Within r2SCAN, RuAl3 (P-3m1) is found to have a unit cell volume of 60.06 Å³ and a number of formula units Z of 1.
Within HSE06, Mg2SiGeAs4 (No. 82) is found to have a unit cell volume of 385.0 Å³, a number of formula units Z of 2 and a volume per atom of 24.06 Å³.
AlI4 (No. 2) was studied in r2SCAN+rVV10, where its unit cell volume equals 430.2 Å³ and its number of atoms in the cell equals 10.
InAlO3 (No. 8) was studied in vdW-DF2, where its unit cell volume equals 252.1 Å³ and its number of atoms in the cell equals 20.